Computed values

ZnGeN2 (P-6m2, no. 187) | LDA | cell volume V 49.19 Å³ | number of formula units Z 1
MgZnTe2 (P3m1, no. 156) | PBEsol | cell volume V (12 atoms) 366.5 Å³
LaPt2Al2 (I4/mmm, no. 139) | r2SCAN | cell volume V (10 atoms) 196.9 Å³ | volume per atom 19.69 Å³
MgBeSe2 (P3m1, no. 156) | PBEsol | cell volume V 85.31 Å³ | number of atoms in the cell 4 | volume per atom 21.33 Å³
RbAlSi (P-6m2, no. 187) | PET-MAD-S 1.6 (machine-learned potential) | cell volume V 90.26 Å³ | number of atoms in the cell 3 | volume per atom 30.09 Å³
Zr6OsIn2 (P-62m, no. 189) | r2SCAN | cell volume V (9 atoms) 199.2 Å³
Li2YSbS4 (I-4m2, no. 119) | PBEsol | cell volume V (Z = 2) 316.3 Å³ | volume per atom 19.77 Å³
Nb3V3C4 (Amm2, no. 38) | r2SCAN-L | cell volume V 218.4 Å³ | number of atoms in the cell 20
HfVO4 (P4/mmm, no. 123) | CHGNet 0.3.0 (machine-learned potential) | cell volume V (6 atoms) 60.70 Å³
VGa3 (Pm-3n) | PBEsol (remark: not the ground state; doubtful) | cell volume V (Z = 2) 125.4 Å³
Zr5Te4 (I4/m, no. 87) | PBEsol | cell volume V 435.1 Å³ | number of formula units Z 2
HfGeO4 (I41md, no. 109) | PET-OMAD-S (machine-learned potential) | cell volume V (Z = 4) 262.5 Å³ | volume per atom 10.94 Å³
Zn2InO4 (Fd-3m, no. 227) | r2SCAN | cell volume V (56 atoms) 651.3 Å³
Sc3InN4 (R-3m, no. 166) | PET-OMAD-S (machine-learned potential) | cell volume V (hexagonal axes, 24 atoms) 275.9 Å³ | volume per atom 11.50 Å³
rock-salt CoO | PBE+D3 (remark: D3 may have made this false) | cell volume V (Z = 4) 77.28 Å³
Cu2TlSe2 (I4/mmm, no. 139) | PET-MAD-S 1.6 (machine-learned potential) | cell volume V (10 atoms) 212.3 Å³ | volume per atom 21.23 Å³